Q: What does r2SCAN give for LiZrOsSn (F4̄3m, No. 216)?
A: The volume of the unit cell (Z = 4) is 271.7 Å³.

Q: What does HSE06 give for NaLiGd2Si4N8 (Pca21)?
A: The volume of the unit cell (64 atoms) is 733.4 Å³.

Task: estimate the r2SCAN+U result for magnesite (magnesium carbonate) (R3̄c, No. 167).
Answer: unit cell volume (hexagonal axes, Z = 6) 278.4 Å³ and volume per atom 9.280 Å³

Q: What does r2SCAN give for Sc₂GaAlN₄ (P2/m, No. 10)?
A: The conventional cell volume is 81.20 Å³ and the number of atoms in the cell is 8.

Q: What does r2SCAN+SOC give for InY₂Pd₃ (P4/mmm, No. 123)?
A: The cell volume is 120.9 Å³ and the number of formula units Z is 1.

Q: What does r2SCAN give for strontium metaantimonate (C2/m, No. 12)?
A: The unit cell volume is 270.8 Å³ and the number of formula units Z is 2.

Q: What does r2SCAN+rVV10 give for FeRh2S4 (Fd-3m)?
A: The unit cell volume is 955.4 Å³ and the number of atoms in the cell is 56.

Q: What does r2SCAN+U give for FeTi₁₆V₇O₄₀ (P1̄, No. 2)?
A: The cell volume is 685.4 Å³ and the number of formula units Z is 1.

Q: What does r2SCAN+rVV10 give for Zn₂ZrTiTe₆ (P3̄m1, No. 164)?
A: The unit-cell volume (10 atoms) is 293.2 Å³ and the volume per atom is 29.32 Å³.

Q: What does r2SCAN-L give for Lu₂C₃N₆ (R3̄c, No. 167)?
A: The cell volume (hexagonal axes) is 1006 Å³ and the number of atoms in the cell is 66.

Q: What does r2SCAN+rVV10 give for BaPuCl₆ (R3̄, No. 148)?
A: The unit cell volume (hexagonal axes) is 761.3 Å³, the number of atoms in the cell is 24 and the volume per atom is 31.72 Å³.

Q: What does SevenNet-0 (machine-learned potential) give for rock-salt barium monotelluride?
A: The cell volume V is 354.2 Å³, the number of formula units Z is 4 and the volume per atom is 44.28 Å³.